Computed values

DFT-HSE06 run on Na2Li2MgZnTe4 (Cm, No. 8), [010] axis strained by +3.6%, remaining dimensions unchanged finished: average nearest-neighbor distance = 2.818 Å, shortest Na–neighbor distance in the first coordination shell = 3.125 Å, largest Na–ligand distance in the first coordination shell = 3.691 Å
r2SCAN+D3(BJ) run on Hf4ZrS10 (C2/m), +4.5% shear strain between [010] and [001] finished: average nearest-neighbor distance = 2.521 Å, shortest Zr–neighbor distance in the first coordination shell = 2.537 Å, largest Zr–ligand distance in the first coordination shell = 2.577 Å
DFT-r2SCAN run on B6P5As (Cm, No. 8), +2.25% shear, axes [001] and [010] finished: average nearest-neighbor distance = 1.960 Å, shortest B–neighbor distance in the first coordination shell = 1.936 Å, largest B–ligand distance in the first coordination shell = 2.055 Å
r2SCAN+D3(BJ) run on Hf2TaSSe5 (Cm, No. 8), free-standing 2D crystal, 2L finished: average nearest-neighbor distance = 2.584 Å, thickness d from the bottommost to the topmost atom = 9.430 Å, mean interlayer distance = 6.193 Å
DFT-r2SCAN run on Cs3RbCu2P2 (Pm, No. 6), -3.6% equibiaxial strain in (100), other strain components zero finished: average nearest-neighbor distance = 2.861 Å, shortest Rb–neighbor distance in the first coordination shell = 3.484 Å, largest Rb–ligand distance in the first coordination shell = 3.949 Å
DFT-r2SCAN run on TaNi5 (P-62m, No. 189), [0001] axis strained by -4.5%, remaining dimensions unchanged finished: average nearest-neighbor distance = 2.420 Å, shortest Ni–neighbor distance in the first coordination shell = 2.401 Å, largest Ni–ligand distance in the first coordination shell = 2.773 Å
DFT-r2SCAN run on Mg2CdO3 (Cmcm), on the lattice of Mg2ZnO3 finished: average nearest-neighbor distance = 2.010 Å, average Cd-site bond length (6 nearest neighbors) = 2.170 Å
DFT-r2SCAN run on Si3Ge7 (R3m), +2% biaxial strain in the (0001) plane, other dimensions held finished: average nearest-neighbor distance = 2.438 Å, shortest Ge–neighbor distance in the first coordination shell = 2.411 Å, largest Ge–ligand distance in the first coordination shell = 2.473 Å
DFT-PBEsol run on Y2RhNiAl, (100) thin film, about 8 Å thick, orientation given in the ordered crystal's axes, with gallium in place of the outermost aluminum finished: average nearest-neighbor distance = 2.575 Å, thickness d from the bottommost to the topmost atom = 6.252 Å, minimum distance d_min from a substitution site to any atom in the rest of the slab = 2.431 Å
DFT-HSE06 run on Cd2Al2SiGeO8F2 (C2, No. 5), [010] axis strained by -2.4%, remaining dimensions unchanged finished: average nearest-neighbor distance = 1.796 Å, shortest Al–neighbor distance in the first coordination shell = 1.829 Å, largest Al–ligand distance in the first coordination shell = 1.881 Å
DFT-PBEsol run on CsCl-type CoSi (Pm-3m), +1% uniaxial strain along [111], other dimensions held finished: average nearest-neighbor distance = 2.387 Å, shortest Co–neighbor distance in the first coordination shell = 2.387 Å, largest Co–ligand distance in the first coordination shell = 2.408 Å
DFT-r2SCAN run on (110)-oriented TiV2Cr surface (P4/mmm, No. 123), 4.1 Å slab finished: average nearest-neighbor distance = 2.328 Å, film thickness (nucleus to nucleus) = 1.953 Å, shortest interatomic distance = 2.247 Å
DFT-r2SCAN run on (10-11)-oriented CoNi surface (R-3m, No. 166), 8.5 Å slab finished: average nearest-neighbor distance = 2.404 Å, film thickness (nucleus to nucleus) = 7.775 Å, shortest interatomic distance = 2.386 Å
DFT-PBEsol run on ZnSiO3 (zinc metasilicate) (Amm2, No. 38), lattice parameters set to ZnGeO3 values finished: average nearest-neighbor distance = 1.740 Å, average Si-site bond length (4 nearest neighbors) = 1.690 Å
DFT-r2SCAN run on Si4C3Ge (Pmm2), +2% biaxial strain in the (001) plane, other dimensions held finished: average nearest-neighbor distance = 1.985 Å, shortest Ge–neighbor distance in the first coordination shell = 2.328 Å
DFT-HSE06 run on CdZnSSe (P3m1, No. 156), -2.4% equibiaxial strain in (0001), other strain components zero finished: average nearest-neighbor distance = 2.419 Å, shortest Cd–neighbor distance in the first coordination shell = 2.491 Å, largest Cd–ligand distance in the first coordination shell = 2.616 Å
DFT-r2SCAN run on Ir2PdSi2 (P4/mbm, No. 127), lattice parameters set to Co2PdSi2 values finished: average nearest-neighbor distance = 2.351 Å, average Ir-site bond length (13 nearest neighbors) = 2.577 Å
DFT-r2SCAN run on La2AsSe (P4/mmm), (110) surface, 15.2 Å film finished: average nearest-neighbor distance = 3.016 Å, film thickness (nucleus to nucleus) = 12.42 Å, shortest interatomic distance = 2.927 Å
DFT-r2SCAN run on K2InBiCl6 (R3, No. 146), +3.38% shear, axes [11-20] and [0001] finished: average nearest-neighbor distance = 2.839 Å, shortest In–neighbor distance in the first coordination shell = 3.042 Å, largest In–ligand distance in the first coordination shell = 3.243 Å
DFT-r2SCAN run on (110)-oriented Ti2FePt surface (P4/mmm, No. 123), 4.0 Å slab finished: average nearest-neighbor distance = 2.478 Å, film thickness (nucleus to nucleus) = 2.100 Å, shortest interatomic distance = 2.391 Å
DFT-HSE06 run on CsSnSb (P63mc), (11-20) surface, 6.7 Å film finished: average nearest-neighbor distance = 3.104 Å, film thickness (nucleus to nucleus) = 6.161 Å, shortest interatomic distance = 2.724 Å
DFT-PBEsol run on PtNi7 (P-6m2, No. 187), [11-20] axis strained by +1.5%, remaining dimensions unchanged finished: average nearest-neighbor distance = 2.483 Å, shortest Pt–neighbor distance in the first coordination shell = 2.510 Å, largest Pt–ligand distance in the first coordination shell = 2.539 Å
r2SCAN+D3(BJ) run on Cu2HfSe3 (P21/m), sheet, 1 layer finished: average nearest-neighbor distance = 2.462 Å, thickness d from the bottommost to the topmost atom = 3.445 Å, lattice parameter a = 3.748 Å, b lattice parameter = 10.99 Å
DFT-r2SCAN run on AgCu8 (P-31m, No. 162), [1-100] axis strained by +1%, remaining dimensions unchanged finished: average nearest-neighbor distance = 2.520 Å, shortest Ag–neighbor distance in the first coordination shell = 2.595 Å, largest Ag–ligand distance in the first coordination shell = 2.631 Å